Sc₂Mn₃Ni [No. 194]; r2SCAN meta-GGA; stiffness matrix element C11: 144 GPa; stiffness matrix element C12: 34.1 GPa; stiffness matrix element C13: 46.1 GPa; stiffness matrix element C33: 191 GPa; stiffness matrix element C44: 62.8 GPa
strontium-intercalated graphite (SrC₆); r2SCAN meta-GGA; E_form: -0.08 eV per atom
Y₂Cu₅Ga₅ [No. 47]; r2SCAN meta-GGA; 450 nm reflectance: 52 %; 550 nm reflectance: 53 %; 633 nm reflectance: 59 %; 650 nm reflectance: 59 %
BiSeBr (bismuth selenide bromide) [No. 11]; DFT-LDA; wavenumber of the lowest-lying optical phonon at the Brillouin zone centre (negative if imaginary): 37.58 cm^-1
ZrAuZn [No. 71]; r2SCAN meta-GGA; lightness (L*): 83; CIELAB a*: 0.00; b* (CIELAB color): 7; CIE 1976 a,b chroma: 7
EuRu2As2 [I4/mmm]; r2SCAN meta-GGA; √⟨u²⟩ per Cartesian component for Eu at 0 K: 0.038 Å; √⟨u²⟩ per Cartesian component for Ru at 0 K: 0.036 Å; √⟨u²⟩ per Cartesian component for As at 0 K: 0.038 Å
Y12FeCo4Pb [Immm], (100) surface; r2SCAN meta-GGA; work function φ: 2.94 eV
NaCu₂ThCl₈ [No. 2]; r2SCAN+rVV10; me* (DOS): 18 mₑ; 300 K effective density of conduction-band states NC: 1.9e+21 per cm³; energy difference from the first conduction band to the next with the same spin: 2.92 eV; hole density-of-states effective mass: 15 mₑ; hole effective density of states (Nv) at 300 K: 1.4e+21 per cm³; energy separation to the next valence band of the same spin: 0.36 eV
Ag₂Al₂Te₃S [No. 5], self-trapped electron polaron; r2SCAN+rVV10 (remark: no self-trapped carrier was found); self-trapping energy: 0.00 eV
Ag2BiGeSe4 [Pmn21]; r2SCAN+rVV10; volume: 25.4 Å³/atom
Sr₂Rh₃AgSb₄ [No. 115]; r2SCAN meta-GGA; 450 nm reflectance: 29 %; 550 nm reflectance: 45 %; 633 nm reflectance: 53 %; 650 nm reflectance: 55 %
PbTe0.629Se0.371 [Fm-3m], random alloy; r2SCAN+rVV10; volume: 32.2 Å³/atom
Ba₄CaB₃N₆ [No. 229]; r2SCAN meta-GGA; volume: 17.6 Å³/atom
Ba₂NbO(PO₄)₂F [No. 4]; r2SCAN meta-GGA; ∂Eg/∂p: 1.8 meV/GPa; computed bandgap volume deformation potential αV: -0.08 eV; computed dE_g^dir/d ln V: -0.08 eV; bulk modulus (K): 46.2 GPa
C₁₆H₂₈N₂O₁₀PtS₄ [No. 2]; r2SCAN+rVV10; volume: 9.4 Å³/atom
InGaS₃ [No. 36], S antisite on the In site (S_{In}), Δμ at the growth limit of lowest defect ΔHf; r2SCAN+rVV10 with HSE06 band edges; defect formation energy of the 0 charge state for EF at the valence band edge: 1.62 eV; defect formation energy of the -1 charge state for EF at the valence band edge: 3.00 eV